Computed values

r2SCAN+rVV10 run on Cs3Bi2NpS6 in C2/m finished: electron m* at 5° relative to the a axis = 0.51 m0, electron effective mass m_e* along the b direction = 0.59 m0, effective electron mass at 5° to the ab-plane normal = 4.4 m0
r2SCAN+rVV10 run on C16H4F10N4 in P-1 finished: conduction-band effective mass at 6° to the b direction = 1.7 m0, electron m* at 5° relative to the a axis = 4.7 m0
r2SCAN+rVV10 run on rubidium cerium scandium selenide Rb3Ce2ScSe6 in C2/m finished: m_e* at 16° from [101] = 1.0 m0, electron effective mass m_e* along the b direction = 1.0 m0, m_e* at 9° from [10−1] = 1.2 m0
r2SCAN+rVV10 run on C18H18N4O10S2 in P-1 finished: electron effective mass along a = 2.1 m0, conduction-band effective mass at 12° to the b direction = 3.8 m0, effective electron mass at 7° to the ab-plane normal = 11 m0
r2SCAN+rVV10 run on CsGaSbH in P3m1 finished: in-plane electron effective mass m*_ab = 0.060 m0, m_e* along c = 0.81 m0
r2SCAN+rVV10 run on RbKAs2S4 in C2 finished: electron m* at 6° relative to the a axis = 0.48 m0, electron effective mass m_e* along the b direction = 0.53 m0, effective electron mass at 6° to the ab-plane normal = 2.0 m0
r2SCAN+U run on Sr3ScCrO6 in R-3c finished: in-plane electron effective mass m*_ab = 3.1 m0, m_e* along c = 1.6 m0
r2SCAN+rVV10 run on rubidium magnesium plutonium bromide RbMgPuBr6 in P-31c finished: in-plane electron effective mass m*_ab = 27 m0
r2SCAN+rVV10 run on Na2CeN2 in P-3m1 finished: in-plane electron effective mass m*_ab = 15 m0, m_e* along c = 8.5 m0
r2SCAN+rVV10 run on SnSe in I4/m finished: in-plane electron effective mass m*_ab = 0.48 m0, m_e* along c = 0.50 m0
r²SCAN run on K2Ca4Si8O21 in P-1 finished: m_e* at 19° from [011] = 0.48 m0, m_e* at 24° from [110] = 0.50 m0, m_e* at 15° from [1−11] = 0.53 m0
r²SCAN run on ordered MgSiAs1.5P0.5 in C2 finished: m_e* along c = 0.34 m0, electron effective mass m_e* along the b direction = 0.35 m0, electron effective mass perpendicular to the bc plane = 0.40 m0
r²SCAN run on LaInOSe2 in P4/nmm finished: in-plane electron effective mass m*_ab = 0.75 m0, m_e* along c = 6.4 m0
r2SCAN+U run on manganese chromium vanadium oxide MnCrV4O12 in P1 finished: electron m* at 4° relative to the a axis = 5.3 m0, effective electron mass at 4° to the ab-plane normal = 34 m0
r²SCAN run on potassium rhenium oxide K2ReO4 in C2/m finished: effective mass of electrons at an angle of 13° to the normal of the (100) plane = 3.4 m0, conduction-band effective mass at 13° from the c axis = 13 m0, electron effective mass m_e* along the b direction = 18 m0
r2SCAN+U run on ferric arsenate in Pmn21 finished: electron effective mass along a = 14 m0, m_e* along c = 18 m0